{"compound": "W2CuAl5", "space_group": "No. 123", "method": "GGA-PBEsol", "volume of the conventional unit cell (8 atoms) [Å³]": 115.3}